Calculated properties

Compound & Symmetry & Case & Theory & Remark & Result \\
\hline
chalcopyrite silver indium selenide & - & - & r2SCAN+rVV10 & - & magnetic moment per atom 0.0 Bohr magnetons per atom \\
MoP2O8 & P21212 & n-type carriers & HSE06 + SOC & The electrons are so heavy that they may hop rather than move in bands, which the calculation assumes & thermoelectric power (TEP) at 600 K with doping of 1e+18 per cubic centimetre -794 μV K⁻¹; thermoelectric power (TEP) at 600 K with doping of 1e+19 per cubic centimetre -596 μV K⁻¹; thermoelectric power (TEP) at 600 K with doping of 1e+20 per cubic centimetre -397 μV K⁻¹; thermoelectric power (TEP) at 600 K with doping of 1e+21 per cubic centimetre -197 μV K⁻¹ \\
YbAuAl & Pnma & - & r²SCAN & - & DOS(E_F) 0.76 per eV per atom \\
Al2(CN2)3 & C2/m & - & r²SCAN & - & V/N 11 A^3/atom \\
Y5GeSe5 & C2/m & - & r2SCAN+rVV10 & - & magnetic moment per atom 0.0 Bohr magnetons per atom \\
Ba5SnI4 & I4/m & - & r2SCAN+rVV10 & - & Ba 5d contribution to N(E_F) in states per eV per Ba atom 0.74; Sn 5s contribution to N(E_F) in states per eV per Sn atom 0.003; Sn 5p contribution to N(E_F) in states per eV per Sn atom 0.17; I 5p contribution to N(E_F) in states per eV per I atom 0.034 \\
BaMgVF7 & P21/c & - & HSE06 & - & computed E_gap 3.7 eV \\
cadmium indium selenide & I-42m & - & r²SCAN & - & hole Fröhlich mass 0.62 m0; m_e* (Fröhlich model) 0.14 m0 \\